crystal  space group  case  theory  calculated smallest direct gap [eV]  lab value
PbCdS2  P3m1  -  PW91  1.913  -
layered LiCoO2  R-3m  +1.5% biaxial strain in the (0001) plane, other dimensions held  RPBE  0.885  -
AlBAs2  P-4m2  +2% biaxial strain in the (001) plane, other dimensions held  GW (G0W0 from PBE)  1.286  -
GaAl₂P₂Sb  I4̄m2  -  DFT-PBEsol  0.992  -
Pb₂SSe  -  two-dimensional (2D) nanosheet, under an in-plane biaxial strain of +2%  hybrid DFT (HSE06)  1.948  -
willemite-II Si₃N₄  I4̄3d  -1.5% (111) biaxial strain  HSE06@PBE  5.654  unstrained Si3N4 (c (cubic), Fd-3m): band gap = 4.8 eV
SnSe₂  -  two-dimensional (2D) nanosheet  PBE+D3(BJ)  1.131  -
BeZnS₂  P4̄m2  -3.6% strain along the [001] axis, no transverse cell relaxation  LDA (VWN)  2.893  -
TlBiTe₂  R3̄m  -  LAK  0.617  -
AlSb  F-43m  +0.75% uniaxial strain along [111]  HSE06@PBE  2.186  unstrained AlSb (zincblende, F-43m): smallest direct gap = 2.3 eV (0 K, at zone centre)
Cs₄HfTiCl₁₂  R3̄m  4 GPa  DFT-PBEsol  2.322  -
MoSi2-type OsAl₂  -  +1% (110) biaxial strain  GW (G0W0 from PBEsol)  1.833  -
Mg₂SiSe₄  Fd3̄m  -  HSEsol  0.888  -
wurtzite AlN  P63mc  -1.2% biaxial strain in the (0001) plane  r²SCAN+D4  5.271  unstrained AlN (wurtzite, P63mc): band gap = 6.2 eV (298 K)
Al2InN3  P-3m1  -  GW (G0W0 from PBE)  4.102  -
InScAl2N4  P3m1  at 3 GPa  hybrid DFT (HSE06)  2.736  -